Calculated properties

With r²SCAN+D4, we obtain for Nb2Te2I3Cl3 (P-1) a ρ_calc of 4.67 g/cc and a decomposition energy (negative if stable) of 34 meV per atom. Calculations on Ac2NiO4 (I4/mmm) (transition: Néel) with r²SCAN+U fit to orders, mean field yield a Néel temperature in the mean-field approximation from a fit to the energies of magnetic configurations of 451 K. Calculations on NiAlO2 (R-3m) with DFT-r2SCAN yield a volume per atom of 9.7 Å³/atom. Calculations on LiMnP (P4/nmm) with r²SCAN+rVV10 yield a DOS effective mass of electrons mde of 1.42 m0, an electron effective mass in the lightest direction of 0.69 m0, a maximum directional electron effective mass of 0.92 m0, a splitting between the lowest and next conduction bands at the conduction band minimum of 0.00 eV, a valence-band DOS effective mass of 2.63 m0 and a smallest principal effective mass of holes of 0.69 m0. With DFT-PBEsol, we obtain for GeSiO4(001) surface (P2_1) (21.1-Å-thick slab) a surface electron affinity χ of 5.42 eV. Calculations on BeInAlTe4 (I-4) with DFT-r2SCAN yield a magnetic moment per atom of 0.00 μB per atom. Calculations on NaEuGaS3 (C2/m) with DFT-r2SCAN (remark: the magnetic order is undecided) yield a magnetic moment per atom of 1.17 μB per atom. With r²SCAN+rVV10, we obtain for LiBGeO4 (I-4) (+1.6% biaxial strain in the (001) plane, other dimensions held) an electron effective mass m* of 0.58 m0. Calculations on Na2Mn3S4 (C222) with DFT-r2SCAN yield a calculated Eg (direct) of 2.33 eV. Calculations on Sr2Ge (Pnma) with PBE0@PBE yield a calculated smallest direct gap of 1.397 eV. With DFT-PBE, we obtain for AuGa2 (Fm-3m) (+1.5% uniaxial strain along [001]) a density of states N(E) averaged over approximately EF ± 0.2 eV of 0.329 states/eV per atom, a mean Fermi velocity ⟨vF⟩ of 11.07 10⁵ m/s, an E(ε) − E(0) of 0.385 meV per atom and a uniaxial stress (tension positive) of 0.468 GPa. Calculations on lonsdaleite Si (+1.5% (10-10) biaxial strain) with PET-OMat-S (machine-learned potential) yield an E(ε) − E(0) of 5.539 meV per atom and an avg. in-plane stress (+ = tension) of 2.825 GPa.